Calculated properties

Task: estimate the DFT (r2SCAN) result for triclinic TiBa4N4 (P-1).
Answer: effective hole mass at 23 degrees from the direction perpendicular to the a–c plane 0.95 m_0, effective mass of holes at an angle of 12° to [101] 1.1 m_0 and effective mass of holes at an angle of 26° to [10−1] 3.0 m_0

Task: estimate the r²SCAN+rVV10 result for tetragonal Bi5AgBa8 (I-4).
Answer: m* of holes parallel to the (001) plane 1.1 m_0 and hole effective mass along [001] 1.9 m_0

Task: estimate the DFT (r2SCAN) result for monoclinic TiZn2O4 (C2).
Answer: mh at 19° to the (001) plane normal 3.2 m_0, hole effective mass at 19° from the a axis 6.1 m_0 and b-axis hole effective mass 10 m_0

Q: What does r²SCAN+rVV10 give for BiSbSeBr (R-3m)?
A: The m* of holes parallel to the (001) plane is 1.1 m_0 and the hole effective mass along [001] is 7.9 m_0.

Q: What does r²SCAN+rVV10 give for rhombohedral Nb6HfCl18 (R-3)?
A: The m* of holes parallel to the (001) plane is 14 m_0 and the hole effective mass along [001] is 6.0 m_0.

Q: What does r²SCAN+rVV10 give for Cs2In3Cl5 (C2/m)?
A: The hole effective mass along [001] is 0.93 m_0, the b-axis hole effective mass is 4.8 m_0 and the mh* normal to the bc plane is 5.0 m_0.

Q: What does DFT (r2SCAN) give for rhombohedral RuAgO3 (R-3)?
A: The m* of holes parallel to the (001) plane is 0.86 m_0 and the hole effective mass along [001] is 27 m_0.

Task: estimate the r²SCAN+rVV10 result for rhombohedral Sn2KCsO3 (R-3m).
Answer: m* of holes parallel to the (001) plane 0.23 m_0 and hole effective mass along [001] 0.38 m_0

Q: What does r²SCAN+rVV10 give for rhombohedral SnPbLi2Br6 (R3)?
A: The m* of holes parallel to the (001) plane is 3.7 m_0 and the hole effective mass along [001] is 21 m_0.

Q: What does DFT (r2SCAN) give for monoclinic PuFeSrN3 (P2_1/m)?
A: The b-axis hole effective mass is 4.9 m_0 and the hole effective mass along [001] is 11 m_0.

Task: estimate the DFT (r2SCAN) result for trigonal Pd2NaS3 (P-3m1).
Answer: m* of holes parallel to the (001) plane 2.2 m_0 and hole effective mass along [001] 4.0 m_0

Task: estimate the r²SCAN+rVV10 result for monoclinic HgAgS (C2/m).
Answer: hole effective mass at 8° from the a axis 0.47 m_0, b-axis hole effective mass 0.98 m_0 and mh at 8° to the (001) plane normal 1.6 m_0

Q: What does r²SCAN+rVV10 give for tetragonal SnAlKS4 (I-4)?
A: The m* of holes parallel to the (001) plane is 5.4 m_0 and the hole effective mass along [001] is 4.2 m_0.

Q: What does r²SCAN+rVV10 give for tetragonal VFr4S4 (P4_2/nmc)?
A: The m* of holes parallel to the (001) plane is 6.1 m_0 and the hole effective mass along [001] is 2.3 m_0.

Q: What does r²SCAN+U give for monoclinic CoRaPoO6 (C2)?
A: The effective mass of holes at an angle of 13° to [10−1] is 4.8 m_0, the b-axis hole effective mass is 8.2 m_0 and the effective mass of holes at an angle of 21° to [101] is 30 m_0.

Q: What does r²SCAN+rVV10 give for Cs2HfCl4F2 (C2/m)?
A: The b-axis hole effective mass is 1.2 m_0, the effective mass of holes at an angle of 4° to [10−1] is 8.3 m_0 and the mh at 28° to the (001) plane normal is 30 m_0.